Simulation summary

rhombohedral PaOBr2 in R3m | r2SCAN+rVV10 | Pa 6d contribution to N(EF) in states per eV per Pa atom 0.010 | Pa 5f contribution to N(EF) in states per eV per Pa atom 0.16 | O 2p contribution to N(EF) in states per eV per O atom 0.002 | Br 4p contribution to N(EF) in states per eV per Br atom 0.002
orthorhombic Zn4Ca3 in Cmcm | r²SCAN | Ca 3d contribution to N(EF) in states per eV per Ca atom 0.65 | Zn 3d contribution to N(EF) in states per eV per Zn atom 0.007